Calculations on ZrNbSb (I4/mmm) with optB88-vdW yield a cell volume V of 256.0 Å³, a number of formula units Z of 4 and a volume per atom of 21.34 Å³.